Simulation summary

crystal & space group & functional & result \\
\hline
LaNiSb & F-43m & PBEsol & volume of the conventional unit cell 277.7 Å³; number of atoms in the cell 12 \\
F1 Gd1 O1 & R3̄m & r2SCAN0 & cell volume (hexagonal axes, 18 atoms) 246.9 Å³ \\
Al3 P1 Sb2 & I4̄m2 & PBEsol & unit cell volume (12 atoms) 311.1 Å³ \\
Co1 Ni1 Zr1 & Cmcm & HSE06 & unit-cell volume (12 atoms) 166.0 Å³ \\
La1 Pt2 Sc1 Zr1 & F222 & MS-B86bl & unit-cell volume 461.4 Å³; number of formula units Z 4 \\
Ag2 Al3 Cu1 W2 & P4mm & r2SCAN & volume of the unit cell (8 atoms) 121.2 Å³; volume per atom 15.15 Å³ \\
Mg1 Rh2 Zr1 & P4/mmm & r2SCAN & unit cell volume (Z = 1) 64.36 Å³; volume per atom 16.09 Å³ \\
C2 Mg1 & I4/mmm & PET-OMAD-S (machine-learned potential) & volume of the unit cell 72.14 Å³; number of atoms in the cell 6 \\
Cd1 S4 Sr3 & Pm3̄m & rev-vdW-DF2 & volume of the conventional unit cell 208.9 Å³; number of formula units Z 1 \\
Al1 Hf1 Si1 & Fdd2 & SOGGA & cell volume V 403.9 Å³; number of formula units Z 8; volume per atom 16.83 Å³ \\
B1 Co1 Th1 & P4/nmm & r2SCAN & cell volume 97.92 Å³; number of atoms in the cell 6; volume per atom 16.32 Å³ \\
Al1 Bi1 In1 Sb1 & Pmm2 & PBE+D3(BJ) & unit cell volume 107.5 Å³; number of formula units Z 1 \\
Mg2HgZnS4 & I-4 & r2SCAN & unit-cell volume 360.6 Å³; number of atoms in the cell 16 \\
Ir2 Li1 Na1 O12 Sr6 & R32 & MACE-MPA-0 (machine-learned potential) & volume of the conventional unit cell (hexagonal axes) 944.9 Å³; number of atoms in the cell 66 \\
Hf1 Si4 Ti3 & Pm & LDA & unit cell volume 236.5 Å³; number of atoms in the cell 16; volume per atom 14.78 Å³ \\
Sc2IrZn & Fm-3m & LDA & cell volume V 258.8 Å³; number of formula units Z 4 \\